Computed values

GaInSr2O5 (Cmc2_1, No. 36), n-type conduction by r2SCAN + spin-orbit coupling => S at carrier concentration 1e+18 cm⁻³ and T = 600 K -442 μV/K, S at carrier concentration 1e+19 cm⁻³ and T = 600 K -249 μV/K, S at carrier concentration 1e+20 cm⁻³ and T = 600 K -92 μV/K